At the DFT-r2SCAN level, Pd7Sc2Nb12Mo8Se8S32 (space group R3m) shows a unit-cell volume (hexagonal axes, 207 atoms) of 3914 Å³.

According to PET-OMat-S (machine-learned potential), WNi7 (space group Fm-3m) has a unit-cell volume of 363.9 Å³, a number of formula units Z of 4 and a volume per atom of 11.37 Å³.

At the DFT-PBEsol level, Pd4In3Sn3 (space group P2/m) shows a unit cell volume of 201.7 Å³, a number of formula units Z of 1 and a volume per atom of 20.17 Å³.

According to DFT-r2SCAN, ZrPdSn (space group F-43m) has a cell volume V (12 atoms) of 256.9 Å³.

According to r2SCAN+rVV10, Li2ScAgB4 (space group P-6m2) has a unit cell volume (Z = 1) of 89.12 Å³ and a volume per atom of 11.14 Å³.

At the MACE-MPA-0 (machine-learned potential) level, Ca2ZnNSb (space group P2_1/m) shows a unit-cell volume of 219.4 Å³, a number of formula units Z of 2 and a volume per atom of 21.94 Å³.

At the MACE-MPA-0 (machine-learned potential) level, SnSi3Ge4 (space group Amm2) shows a volume of the unit cell of 373.6 Å³ and a number of formula units Z of 2.

According to DFT-PBEsol, NaLiTa2O6 (space group R32) has a cell volume V (hexagonal axes, 30 atoms) of 338.5 Å³ and a volume per atom of 11.28 Å³.